First-principles data

r2SCAN meta-GGA run on Sc5CP2 (Pbam) finished: avg. Bader charge (Sc) = 1.35 e, avg. Bader charge (C) = -2.45 e, avg. Bader charge (P) = -2.15 e
r2SCAN+rVV10 run on C9H16B10O (P-1) finished: avg. Bader charge (C) = -0.25 e, avg. Bader charge (H) = -0.31 e, avg. Bader charge (B) = 0.86 e, avg. Bader charge (O) = -1.37 e